Computed values

[PET-OMat-S (machine-learned potential)] tetragonal CuScGeS4 (I-4): volume of the conventional unit cell (14 atoms) = 324.3 Å³
[GGA-PBEsol] orthorhombic Sn2ZrTiO6 (Pmm2): volume of the conventional unit cell = 135.2 Å³, number of formula units Z = 1, volume per atom = 13.52 Å³
[HSE] trigonal Mg2Ga2Te5 (P-3m1): volume of the conventional unit cell = 279.9 Å³, number of formula units Z = 1, volume per atom = 31.10 Å³
[PET-OMat-S (machine-learned potential)] orthorhombic MgCo3O4 (Amm2) (remark: not the ground state): volume of the conventional unit cell = 206.1 Å³, number of atoms in the cell = 16
[SevenNet-l3i5 (machine-learned potential)] tetragonal Pb2HgSeTe2 (I4/mmm): volume of the conventional unit cell (12 atoms) = 395.5 Å³, volume per atom = 32.96 Å³
[r²SCAN] cubic Ba3GeSe4 (Pm-3m): volume of the conventional unit cell (Z = 1) = 274.2 Å³
[PBEsol+D3(BJ)] monoclinic Sb2TeSeS (C2/m): volume of the conventional unit cell = 516.7 Å³, number of atoms in the cell = 20, volume per atom = 25.83 Å³
[MS2] cubic MgTl2ZnF6 (Fm-3m): volume of the conventional unit cell = 551.0 Å³, number of formula units Z = 4
[r²SCAN] cubic La12MgFe6 (Im-3): volume of the conventional unit cell (38 atoms) = 1107 Å³, volume per atom = 29.14 Å³
[SevenNet-0 (machine-learned potential)] monoclinic IrCo5 (Cm): volume of the conventional unit cell = 136.8 Å³, number of formula units Z = 2
[rev-vdW-DF2] GeSi3C4 (Pmm2): volume of the conventional unit cell = 90.87 Å³, number of formula units Z = 1
[GGA-PBEsol] triclinic CdBiAsO5 (P-1): volume of the conventional unit cell = 231.7 Å³, number of formula units Z = 2
[GGA-PBEsol] L21 TiRu2Ge: volume of the conventional unit cell = 217.4 Å³, number of formula units Z = 4
[r²SCAN] cubic LaMgAuGa (F-43m): volume of the conventional unit cell = 364.3 Å³, number of formula units Z = 4
[r2SCAN+D3(BJ)+SOC] BiSb3Se6 (Pm): volume of the conventional unit cell (Z = 1) = 276.4 Å³
[r²SCAN] hexagonal CaAsPO6 (P-6c2): volume of the conventional unit cell (Z = 2) = 194.2 Å³